Simulation summary

1. In5N2P3(010) surface (space group Cm, monoclinic), 7.8 Å thick film: DFT-PBEsol calculated E_g^dir 0.907 eV
2. Pnma Ca2Sn(101) on I41/a CaWO4(101): r²SCAN+rVV10 with HSE06 band edges ΔE_v (film relative to the substrate) 4.92 eV, ΔE_c (film relative to the substrate) -0.28 eV